Calculations on YMgSiO₄F (C2/c, monoclinic) with r2SCAN+rVV10 yield a mean atomic volume of 11 Å3/atom.
With r2SCAN, we obtain for Sc₃Cu₂Zn (P3̄m1, trigonal) a mean atomic volume of 17 Å3/atom.
Calculations on CsRbLa2O4 (P-6m2) (-2% uniaxial strain along [1-100]) with r2SCAN yield a mean atomic volume of 20 Å3/atom.
With r2SCAN+rVV10, we obtain for Cs₂RbInCl₆ (Pmmn, orthorhombic) a mean atomic volume of 35 Å3/atom.
With r2SCAN, we obtain for LaYO₃ (lanthanum yttrium oxide) (P3m1, trigonal) (1 + 1 superlattice) a mean atomic volume of 15 Å3/atom.
Calculations on Ba₂MgUO₆ (Fm3̄m, cubic) with r2SCAN yield a mean atomic volume of 15 Å3/atom.
With PBEsol, we obtain for Ru₃Ni₇ (C2/m, monoclinic) a mean atomic volume of 11 Å3/atom.
With MACE-MPA-0 (machine-learned potential), we obtain for TaIrCo4 (F-43m) (+0.75% biaxial strain in the (001) plane) a mean atomic volume of 13 Å3/atom.
Calculations on CrV2O6 (C2) with r2SCAN+U yield a mean atomic volume of 13 Å3/atom.
Calculations on YBO₂Se (Cmc2₁, orthorhombic) (-1.2% uniaxial strain along [010]) with r2SCAN yield a mean atomic volume of 19 Å3/atom.
With r2SCAN, we obtain for SrRhIrP2 (I-4m2) a mean atomic volume of 19 Å3/atom.
Calculations on Cu2AgZn (Cmcm) with r2SCAN yield a mean atomic volume of 13 Å3/atom.